First-principles data

InN [F-43m]
functional: optB88-vdW
unit-cell volume (Z = 4): 131.6 Å³

PdCs3Br [Cmcm]
functional: optB86b-vdW
unit-cell volume: 931.8 Å³
number of atoms in the cell: 20

LiNdBe2F8 [P21]
functional: DFT-r2SCAN
unit-cell volume: 292.8 Å³
number of atoms in the cell: 24
volume per atom: 12.20 Å³

Pd3Si [Pnma]
functional: vdW-DF2
unit-cell volume: 261.6 Å³
number of atoms in the cell: 16
volume per atom: 16.35 Å³

ThOTe [P4/nmm]
functional: DFT-r2SCAN
unit-cell volume: 146.4 Å³
number of atoms in the cell: 6

Hf2Te3Se5 [Pm]
functional: DFT-r2SCAN
unit-cell volume: 278.1 Å³
number of formula units Z: 1
volume per atom: 27.81 Å³

Zr4CN3 [I4/mmm]
functional: PET-OMat-S (machine-learned potential)
unit-cell volume (16 atoms): 197.9 Å³

Rh9Ru2Mn [P-1]
functional: DFT-r2SCAN
unit-cell volume: 164.2 Å³
number of atoms in the cell: 12

Ba2LaPt [P4/nmm]
functional: r2SCAN+rVV10
unit-cell volume (8 atoms): 359.4 Å³

PuMnTlSe3 [Cmcm]
functional: r2SCAN+rVV10
unit-cell volume (Z = 4): 669.1 Å³

Au2Ir3 [R-3m]
functional: DFT-r2SCAN
unit-cell volume (hexagonal axes, Z = 3): 231.3 Å³

TaUKS6 [P312]
functional: r2SCAN+rVV10
unit-cell volume (9 atoms): 245.4 Å³

Si7C [P-43m]
functional: DFT (LDA)
unit-cell volume: 134.0 Å³
number of formula units Z: 1
volume per atom: 16.75 Å³

AlNaGe [P4/nmm]
functional: r2SCAN0
unit-cell volume (Z = 2): 125.3 Å³

Ga2MgSiN4 [Pmn2_1]
functional: DFT-r2SCAN
unit-cell volume: 175.7 Å³
number of atoms in the cell: 16

PbF2 [Fm-3m]
functional: RPBE
unit-cell volume (12 atoms): 223.9 Å³

Pb5Bi2Te8 [C2/m]
functional: r2SCAN+rVV10
unit-cell volume (30 atoms): 1043 Å³

Hg2STe [I-42d]
functional: DFT-HSE06
unit-cell volume: 486.9 Å³
number of atoms in the cell: 16

Pt3B2 [R-3c]
functional: r2SCAN+SOC
unit-cell volume (hexagonal axes, Z = 6): 367.6 Å³
volume per atom: 12.25 Å³

Ag2BaGeSe3S [Cm]
functional: r2SCAN+rVV10
unit-cell volume (16 atoms): 408.0 Å³

BaPd4Sn12 [Im-3]
functional: DFT-r2SCAN
unit-cell volume: 860.5 Å³
number of formula units Z: 2

rutile SnO2 [P4_2/mnm]
functional: SCAN+rVV10
unit-cell volume: 72.15 Å³
number of atoms in the cell: 6
volume per atom: 12.03 Å³

BiTaLi6O8 [Fmm2]
functional: r2SCAN+SOC
unit-cell volume (Z = 8): 1248 Å³

Sn2Y3Ca3 [Pmmm]
functional: DFT-PBEsol
unit-cell volume: 227.1 Å³
number of atoms in the cell: 8

LaMnSi [P4/nmm]
functional: revTPSS
unit-cell volume (6 atoms): 121.4 Å³

RbCuF4 [I4/mcm]
functional: DFT-r2SCAN
unit-cell volume: 410.6 Å³
number of formula units Z: 4
volume per atom: 17.11 Å³

Hf3Mn2Pd [P4/mmm]
functional: DFT-r2SCAN
unit-cell volume (Z = 1): 98.05 Å³

BeSiN2 [R32]
functional: DFT-HSE06
unit-cell volume (hexagonal axes, 36 atoms): 362.5 Å³

MoPO4 [Pnma]
functional: r2SCAN+U
unit-cell volume (24 atoms): 289.2 Å³
volume per atom: 12.05 Å³

Nb2Ta3Hf2C7 [I4mm]
functional: DFT-PBEsol
unit-cell volume: 316.1 Å³
number of atoms in the cell: 28

Zr3N4 [C2/c]
functional: DFT-r2SCAN
unit-cell volume (28 atoms): 380.8 Å³
volume per atom: 13.60 Å³

Sn2Ru3Mn3 [P4mm]
functional: DFT-PBEsol
unit-cell volume (Z = 1): 115.3 Å³
volume per atom: 14.41 Å³